First-principles data

When cubic IrPt₇ (No. 225) is calculated with PET-MAD-S 1.6 (machine-learned potential), the volume of the unit cell is 486.6 Å³, the number of atoms in the cell is 32 and the volume per atom is 15.21 Å³.
We ran r2SCAN+U+rVV10 on trigonal V₈O₇F₂ (No. 164) and found that its volume of the unit cell is 174.8 Å³ and its number of atoms in the cell is 17.
We ran r2SCAN0 on Lu8Y7BiO24 (P-3m1) and found that its volume of the unit cell (Z = 1) is 586.0 Å³.
We ran DFT-HSE06 on trigonal silver aluminum sulfide (No. 156) and found that its volume of the unit cell (4 atoms) is 73.42 Å³.
We ran PET-OMat-S (machine-learned potential) on tetragonal Cs₂PbHgCl₆ (No. 139) and found that its volume of the unit cell is 686.6 Å³ and its number of atoms in the cell is 20.
We ran optB88-vdW on tetragonal Li₄Rh₂AlGa (No. 115) and found that its volume of the unit cell is 106.9 Å³, its number of formula units Z is 1 and its volume per atom is 13.36 Å³.
When rhombohedral NbTaC₂ (No. 166) is calculated with optB88-vdW, the volume of the unit cell (hexagonal axes) is 134.5 Å³ and the number of formula units Z is 3.
When cubic LiBaScTeO₆ (No. 216) is calculated with DFT-PBE, the volume of the unit cell (40 atoms) is 496.7 Å³.
When Cs2Mg3NpF12 (R-3m) is calculated with DFT-r2SCAN, the volume of the unit cell (hexagonal axes, Z = 3) is 887.8 Å³ and the volume per atom is 16.44 Å³.
We ran SOGGA on orthorhombic AgPSe (No. 62) and found that its volume of the unit cell is 258.9 Å³ and its number of atoms in the cell is 12.
When orthorhombic LiAg₃ (No. 65) is calculated with PET-MAD-S 1.6 (machine-learned potential), the volume of the unit cell is 133.8 Å³ and the number of atoms in the cell is 8.
When Lu3NiGa5 (P-62m) is calculated with DFT-r2SCAN, the volume of the unit cell (Z = 1) is 161.5 Å³.